r2SCAN+rVV10 with HSE06 band edges predicts that Fm-3m Al(111) on Pnma SrCaSn(001) (remark: this method failed a lab check: a barrier's change between two metals on one substrate) has an electron barrier of 0.384 eV and a hole barrier of 0.235 eV.

r2SCAN+rVV10 with HSE06 band edges predicts that P4/mbm Mo3B2(201) on Fd-3m C(110) (remark: this method failed a lab check: a barrier's change between two metals on one substrate) has an electron barrier of 4.28 eV and a hole barrier of 1.03 eV.

r2SCAN+rVV10 with HSE06 band edges gives a film of CoPt(001) on InN(11-20) (remark: this method failed a lab check: a barrier's change between two metals on one substrate) an electron barrier of -0.65 eV and a hole barrier of 1.33 eV.

r2SCAN+rVV10 with HSE06 band edges predicts that a film of Ga(111) on rhombohedral GeTe(11-20) (remark: this method failed a lab check: a barrier's change between two metals on one substrate) has an electron barrier of 0.51 eV.

r2SCAN+rVV10 with HSE06 band edges gives a film of Pt2Si(112) on TlCl(100) (remark: this method failed a lab check: a barrier's change between two metals on one substrate) an electron barrier of 1.28 eV and a hole barrier of 0.98 eV.

r2SCAN+rVV10 with HSE06 band edges predicts that monolayer GaSe on ZrSiTe (remark: this method failed a lab check: a barrier's change between two contacts, against spectra) has an electron barrier of 1.541 eV and a hole barrier of 1.446 eV.

r2SCAN with HSE06 band edges gives RuB2 on BP(001) (remark: this method failed its lab check) an electron barrier of 1.25 eV and a hole barrier of 0.70 eV.

r2SCAN with HSE06 band edges predicts that V2C on 3C-SiC(001) (remark: this method failed its lab check) has an electron barrier of 0.53 eV and a hole barrier of 1.69 eV.

r2SCAN+rVV10 with HSE06 band edges predicts that C2/m NbSb2(10-1) on P-3m1 HfSe2(0001) (remark: this method failed a lab check: a barrier's change between two metals on one substrate) has an electron barrier of 0.25 eV and a hole barrier of 0.75 eV.

r2SCAN+rVV10 with HSE06 band edges predicts that a film of ErMg(110) on BP(110) (remark: this method failed a lab check: a barrier's change between two metals on one substrate; 4f levels left out) has an electron barrier of 1.33 eV and a hole barrier of 0.62 eV.

r2SCAN+rVV10 with HSE06 band edges gives a film of Mo2N(001) on hexagonal BN(0001) (remark: this method failed a lab check: a barrier's change between two metals on one substrate) an electron barrier of 1.63 eV and a hole barrier of 3.89 eV.

r2SCAN+rVV10 with HSE06 band edges predicts that a film of TaO2(100) on SrO2(001) (remark: this method failed a lab check: a barrier's change between two metals on one substrate) has an electron barrier of 3.37 eV and a hole barrier of 1.33 eV.

r²SCAN gives substitutional B on the Si site at the Er3Si5(11-21)/Si(001) interface (1.69×10¹⁴ per cm²) (remark: another sort of site lies lower; a lone dopant may differ; an idealized interface; this method failed its lab check) an electron barrier of 0.56 eV and a hole barrier of 0.22 eV.

r2SCAN+rVV10 with HSE06 band edges predicts that a film of YGa2(0001) on NdCuS2(001) (remark: this method failed a lab check: a barrier's change between two metals on one substrate; 4f levels left out) has an electron barrier of 0.59 eV and a hole barrier of 1.48 eV.

r²SCAN predicts that substitutional Sb on the Si site at the ZrSi(001)/Si(111) interface (1.95×10¹⁴ per cm²) (remark: the Fermi level reaches a band edge; an idealized interface; this method failed its lab check) has an electron barrier of 0.01 eV and a hole barrier of 0.77 eV.

r2SCAN with HSE06 band edges gives Sn on 4H-SiC(000-1) (remark: this method failed its lab check) an electron barrier of 2.43 eV and a hole barrier of 0.70 eV.